DFT results

- Hf2NbIn (P4/mmm): r2SCAN+rVV10 unit cell volume (Z = 1) 82.52 Å³
- C$_4$N$_4$PtSr (I4$_1$/a): r²SCAN unit cell volume 665.6 Å³, number of formula units Z 4, volume per atom 16.64 Å³